Au2(SO4)3 (P-1, triclinic) by r²SCAN+rVV10 -> density 3.71 g/cm³, cohesive energy 3.92 eV/atom
BaCdAs2O7 (P-1, triclinic) by r²SCAN -> formation energy -1.87 eV per atom
TlTaB2O6 (Pmn21, orthorhombic) by HSE06 -> calculated least direct gap 5.09 eV
caesium hexafluorobromate (R-3, rhombohedral) by PW91 (remark: doubtful) -> mean electron effective mass 4.12 electron masses
SrPtSi (P213, cubic) by r²SCAN -> net magnetic moment 0.00 μB per atom
Mn7O12 (Im-3, cubic) by r²SCAN+U -> density 5.03 g/cm³, energy above competing phases 41 meV/atom, states at Fermi level 0.22 per eV per atom
Na2CrSiSe4 (Pc, monoclinic) by PBE -> largest atomic moment 3.28 μB, magnetisation 0.00 T, lead of parallel spins over the best other order -11 meV per magnetic atom
CaAg2GeS4 (I222) by r²SCAN -> density 4.33 g/cm³, energy above competing phases 33 meV/atom, cohesive energy 3.76 eV/atom
CsCl-type osmium monosilicide by PBEsol (remark: doubtful) -> resistivity at 300 K 4.0 μΩ cm
BaSrSiSe4 (P21, monoclinic) by r²SCAN+rVV10 -> net magnetic moment 0.00 μB per atom
Ag2ZrF8 (C2/m, monoclinic) by r²SCAN -> bulk modulus 21 GPa
Os2ReS4Cl3 (I4/m) by PBE -> calculated least direct gap 1.47 eV
Al4V2O11 (P321) by r²SCAN+rVV10 -> shear modulus 55.3 GPa, Young's modulus 133 GPa
Fe (Fm-3m) by PBEsol+SOC (remark: doubtful) -> density of states within about 0.2 eV of the Fermi level 1.600 states/eV per atom, mean Fermi velocity 3.749 10⁵ m/s
W4CoSi (I422, tetragonal) by r²SCAN -> volume 14.2 Å³ per atom
TaHfN (P4/nmm, tetragonal) by PBEsol -> lowest optical phonon at the zone centre (negative if imaginary) 82.33 cm⁻¹